Compound; Method; net magnetization [μ_B/atom]
antifluorite disodium oxide; r²SCAN; 0.00